First-principles data

crystal  symmetry  system  method  remark  calculated band gap [eV]
ordered Mg0.5Cd0.5Te  I-42d  +1% strain applied along the [001] axis  PBEsol  -  1.49
HoWO4Cl  C2/m  -  HSE06  4f levels left out  4.57
ordered Rb0.5Na0.5Au  I4/mcm  -  HSE06  -  0.59
GaAlNP  P3m1  (11-20) surface, 8.6 Å film  HSE06  -  2.08